According to r2SCAN+rVV10, Sb2Te3 (Fdd2, No. 43) has a barycentre of the filled part of the Te 5p band referenced to the Fermi energy of -2.73 eV. According to r2SCAN+rVV10, BiS2Sc (C2/c, No. 15) has a barycentre of the filled part of the S 3p band referenced to the Fermi energy of -3.30 eV. According to r2SCAN, YMn6As4 (P-6m2) has a barycentre of the filled part of the As 4p band referenced to the Fermi energy of -4.14 eV. At the r2SCAN+rVV10 level, Br7Cs3In2 (I4/mmm, No. 139) shows a barycentre of the filled part of the Br 4p band referenced to the Fermi energy of -3.62 eV. At the r2SCAN+rVV10 level, InTe (P4/m, No. 83) shows a barycentre of the filled part of the Te 5p band referenced to the Fermi energy of -3.17 eV.